DFT results

Compound & Space group & Method & Result \\
\hline
FePd2Te2 & P21/m & DFT-r2SCAN & unit cell volume 207.6 Å³; number of atoms in the cell 10 \\
PdCuZn6 & R-3m & DFT-r2SCAN & unit cell volume (hexagonal axes, 24 atoms) 325.0 Å³; volume per atom 13.54 Å³ \\
FeCr2Se5 & Cmcm, #63 & DFT-PBEsol & unit cell volume (32 atoms) 605.4 Å³ \\
MgZnSi2O6 & C2/c, #15 & DFT-r2SCAN & unit cell volume 434.8 Å³; number of formula units Z 4; volume per atom 10.87 Å³ \\
Ba8SrAu4ZrO16 & P1, #1 & DFT-r2SCAN & unit cell volume (30 atoms) 541.8 Å³ \\
HfWTe8 & P422, #89 & MACE-MPA-0 (machine-learned potential) & unit cell volume 300.7 Å³; number of atoms in the cell 10; volume per atom 30.07 Å³ \\
TiNiSi & P4/nmm, #129 & MACE-MPA-0 (machine-learned potential) & unit cell volume 80.56 Å³; number of formula units Z 2 \\
ScTl5S4 & C2/m, #12 & r²SCAN+rVV10 & unit cell volume 540.7 Å³; number of formula units Z 2; volume per atom 27.04 Å³ \\
V2IrGe & P21/m & DFT-r2SCAN & unit cell volume (Z = 2) 110.3 Å³ \\
VGe & P213, #198 & DFT-PBEsol & unit cell volume (Z = 4) 111.7 Å³ \\
cubic perovskite potassium niobate & - & CHGNet 0.3.0 (machine-learned potential) & unit cell volume 66.80 Å³; number of formula units Z 1 \\
layered perovskite strontium pyroniobate & Cmc21, #36 & DFT-r2SCAN & unit cell volume (Z = 4) 611.9 Å³ \\
Rb2NaRhF6 & Fm-3m, #225 & DFT-PBEsol & unit cell volume 608.1 Å³; number of atoms in the cell 40 \\
CaZrIrAl & F-43m, #216 & WC & unit cell volume 285.4 Å³; number of formula units Z 4 \\
DyMn2Si2 & I4/mmm, #139 & MACE-MPA-0 (machine-learned potential) & unit cell volume 157.3 Å³; number of formula units Z 2 \\
AgCd & P-6m2, #187 & DFT-r2SCAN & unit cell volume (Z = 1) 37.87 Å³ \\
ScMgTiB6 & P6mm & DFT-r2SCAN & unit cell volume 84.33 Å³; number of atoms in the cell 9 \\
Ba3Hf2O7 & I4/mmm, #139 & DFT-r2SCAN & unit cell volume 379.9 Å³; number of atoms in the cell 24 \\
Cd3HgZn6S10 & Pm, #6 & DFT-PBEsol & unit cell volume 428.5 Å³; number of formula units Z 1 \\
Sr10MgCd & I4/mmm, #139 & MACE-MPA-0 (machine-learned potential) & unit cell volume 1159 Å³; number of formula units Z 2 \\
Sr4GeTeSe4 & I4/m, #87 & PET-OMat-S (machine-learned potential) & unit cell volume 619.8 Å³; number of atoms in the cell 20; volume per atom 30.99 Å³ \\
sederholmite (nickel selenide) & - & r²SCAN+rVV10 & unit cell volume 63.64 Å³; number of atoms in the cell 4 \\
Na2AuO2 & I4/mmm & DFT-r2SCAN & unit cell volume 146.0 Å³; number of atoms in the cell 10; volume per atom 14.60 Å³ \\
VPO5 (vanadyl phosphate) & P4/nmm, #129 & HSE06+D3 & unit cell volume (Z = 2) 164.8 Å³ \\
SrLi2O2 & I41/amd, #141 & DFT-PBEsol & unit cell volume 268.8 Å³; number of formula units Z 4; volume per atom 13.44 Å³ \\
Bi4P2S3 & P-3m1, #164 & PET-MAD-S 1.6+D3(BJ) (machine-learned potential) & unit cell volume 226.9 Å³; number of atoms in the cell 9 \\
Mn12Ge11O33(CO3) & P1 & DFT-HSE06 & unit cell volume (60 atoms) 718.8 Å³ \\
ZrSn3Se8 & P2/m & r²SCAN+rVV10 & unit cell volume 317.0 Å³; number of formula units Z 1 \\
LiAgCdSnSe4 & I-4, #82 & DFT-r2SCAN & unit cell volume (16 atoms) 433.4 Å³ \\
Sr2CaPdAl3Ge2 & Amm2, #38 & DFT-r2SCAN & unit cell volume 399.5 Å³; number of atoms in the cell 18 \\
CdBeSe2 & I-42d, #122 & DFT (LDA) & unit cell volume 336.7 Å³; number of formula units Z 4 \\
GaAl5P5As & P3m1, #156 & DFT-PBEsol & unit cell volume 249.7 Å³; number of formula units Z 1 \\